When C7H5NO5 (P-1) is calculated with r²SCAN+D4, the conventional cell volume (Z = 2) is 347.3 Å³.